Computed values

A neutral Cu vacancy in Sn2InCu (P4/mmm) (32-atom host supercell) was studied in LDA, where its DOS near EF (about ±0.4 eV) equals 0.408 states/eV per atom. BaCO3 (Pmmn) was studied in r²SCAN, where its energy above hull (E_hull) equals 47 meV per atom, its cohesive energy equals 6.04 eV/atom and its crystallographic density Dx equals 4.93 g/cm³. As measured, BaCO3 (Pnma) has a density of 4.3 g/cm³ (288 K). VTeI (P21/m) was studied in r2SCAN+rVV10 shifted to the HSE06 gap, where its theoretical onset–gap separation (E_onset − E_gap) equals 0.08 eV, its absorption threshold for vertical transitions at α = 10 μm⁻¹ equals 1.56 eV, its direct optical absorption coefficient α at λ = 589 nm equals 25 per μm and its ideal solar cell efficiency for a 0.5 μm thick absorber with direct absorption only equals 28.9 %. Within r²SCAN, the (111) surface plane of AlOsReTa (F-43m) is found to have a surface formation energy of 3.23 J/m^2.